DFT results

Within RPBE, the (001) surface of Ir2HgAl3 (P4/nmm) (slab: large) is found to have an adsorption energy of O by RPBE of 2.08 eV, an adsorption energy of OOH by RPBE of 4.04 eV and an adsorption energy of O less that of OOH by RPBE of -1.96 eV.